According to r2SCAN+U, Y2NiCoO6 [P21/c] (at 300 K) has a frequency below which phonons contribute 50% of κL of 79 cm^-1 and a frequency below which phonons contribute 90% of κL of 219 cm^-1.
According to r2SCAN meta-GGA, LaYZn2Ga2 [P-3m1] has a ⟨V_Bader⟩(La) of 24.6 Å³, a ⟨V_Bader⟩(Y) of 16.0 Å³, a ⟨V_Bader⟩(Zn) of 20.1 Å³ and a ⟨V_Bader⟩(Ga) of 24.6 Å³.
According to r2SCAN+rVV10, C18H12ClN2O2Rh [P-1] has an atomic volume of 11.2 Å³ per atom.
At the r2SCAN meta-GGA level, rock-salt columbium carbide shows a volume-normalised absorption cross-section of a small spherical particle in water over 400–700 nm of 19 μm²/μm³ and a volume-normalised absorption cross-section of a small spherical particle in water over 700–1350 nm of 6.5 μm²/μm³.
According to derived from diffusion Monte Carlo on cohesion (with LDA's fixed nodes) and from the RPA on formation and cohesion (on r2SCAN's orbitals), SrSiO3 [Pm-3m] has a RPA underbinding in the cohesive energy of 0.25 eV/atom.
At the r2SCAN meta-GGA level, GaAuCa [P-6m2] shows a calculated band gap with SOC of 0.00 eV.
According to SCAN+rVV10, a 2D sheet of AlCoCl6 has an ionization potential (IP) of 7.77 eV.
According to r2SCAN meta-GGA, ZnLa2Si [Imm2] has a La 5d PDOS per atom integrated over occupied states of 2.5, an occupied La 5d band center relative to the Fermi level of -1.69 eV, a La 4f PDOS per atom integrated over occupied states of 0.2, an occupied La 4f band center relative to the Fermi level of -1.20 eV, a Zn 3d PDOS per atom integrated over occupied states of 9.9 and an occupied Zn 3d band center relative to the Fermi level of -7.14 eV.
At the HSE06 hybrid DFT level, substitutional As on the Te site (AsTe) in Ba3Te2O9 [P63/mmc] shows a (0/-) level relative to the valence band maximum of 1.09 eV and a (0/-) level's depth below the conduction band minimum of 3.40 eV.
At the HSE06 + SOC level, hole transport in Ca2BaSb2 [P-3m1] shows a Seebeck coefficient at 300 K and a carrier concentration of 1e+18 cm⁻³ of 470 uV/K, a Seebeck coefficient at 300 K and a carrier concentration of 1e+19 cm⁻³ of 277 uV/K, a Seebeck coefficient at 300 K and a carrier concentration of 1e+20 cm⁻³ of 125 uV/K and a Seebeck coefficient at 300 K and a carrier concentration of 1e+21 cm⁻³ of 68 uV/K.
At the r2SCAN+rVV10 level, TiO2 (titanium(IV) oxide) [P63/mmc] shows a magnetic moment per atom of 0.00 μ_B/atom.
At the RPA@r2SCAN level, AlCdPSe [R3m] shows a ΔHf of -0.72 eV/atom.